DFT results

Task: estimate the the study of a defect (r2SCAN+rVV10, against HSE06's band edges) result for Cu at an interstitial site in Bi2 O1 S2 (#129).
Answer: defect formation enthalpy at mid-gap EF under the growth conditions most favourable to the defect 0.15 eV and energy to form the interstitial from its elemental reservoir at a mid-gap Fermi level 0.09 eV

Q: What does the study of a defect (r2SCAN+rVV10, against HSE06's band edges) give for H at an interstitial site in Al1 Br5 Nb1 Te2 (#12)?
A: The defect formation enthalpy at mid-gap EF under the growth conditions most favourable to the defect is 0.87 eV.